Calculated properties

layered hexagonal MgMoN2, molybdenum interstitial (Mo_i), in the growth that favours it most; r2SCAN with HSE06 band edges; formation energy (charge +1, Fermi level at VBM) 13.18 eV; formation energy (charge 0, Fermi level at VBM) 13.83 eV; formation energy (charge -1, Fermi level at VBM) 15.15 eV
monoclinic Na2Cu4S3 [C2/m, monoclinic], hydrogen interstitial defect (H_i), in the growth that favours it most; r2SCAN with HSE06 band edges; formation energy (charge +1, Fermi level at VBM) 1.35 eV; formation energy (charge -1, Fermi level at VBM) 1.80 eV
beta-Si3N4, arsenic interstitial defect (As_i), in the growth that favours it most; r2SCAN with HSE06 band edges (remark: further charges may be stable); formation energy (charge +3, Fermi level at VBM) 1.54 eV; formation energy (charge +2, Fermi level at VBM) 1.67 eV; formation energy (charge +1, Fermi level at VBM) 3.46 eV; formation energy (charge 0, Fermi level at VBM) 6.32 eV; formation energy (charge -1, Fermi level at VBM) 9.67 eV; formation energy (charge -2, Fermi level at VBM) 14.15 eV
cubic Ag3Sn2Si3P6 [I-43m, cubic], substitutional nitrogen on the phosphorus site (NP), in the growth that favours it most; r2SCAN with HSE06 band edges; formation energy (charge 0, Fermi level at VBM) 1.88 eV
stannite Cu2CdSiTe4 [I-42m], Mg on Cu's site, in the growth that favours it most; r2SCAN+rVV10 with HSE06 band edges; formation energy (charge +1, Fermi level at VBM) 0.16 eV; formation energy (charge 0, Fermi level at VBM) 1.43 eV
triclinic Y3CuO6 [P-1, triclinic], yttrium monovacancy (VY), site 2i at 0.39 0.47 0.73, in equilibrium with the phases into which the crystal would decompose; r2SCAN with HSE06 band edges (remark: further charges may be stable); formation energy (charge +2, Fermi level at VBM) 2.08 eV; formation energy (charge +1, Fermi level at VBM) 2.35 eV; formation energy (charge 0, Fermi level at VBM) 3.07 eV; formation energy (charge -1, Fermi level at VBM) 4.29 eV; formation energy (charge -2, Fermi level at VBM) 6.01 eV; formation energy (charge -3, Fermi level at VBM) 7.81 eV
orthorhombic MoFe2P12 [Pbcn, orthorhombic], substitutional sulfur on the phosphorus site (SP), site 8d at 0.2 0.03 0.5, in the growth that favours it most; r2SCAN with HSE06 band edges (remark: further charges may be stable); formation energy (charge +1, Fermi level at VBM) 0.27 eV; formation energy (charge 0, Fermi level at VBM) 0.89 eV
hexagonal Tb3CuSiSe7 [P63, hexagonal], selenium monovacancy (VSe), site 6c at 0.1 0.58 0.74, in the growth that favours it most; r2SCAN with HSE06 band edges (remark: further charges may be stable); formation energy (charge +2, Fermi level at VBM) -0.06 eV; formation energy (charge +1, Fermi level at VBM) 1.08 eV; formation energy (charge 0, Fermi level at VBM) 1.71 eV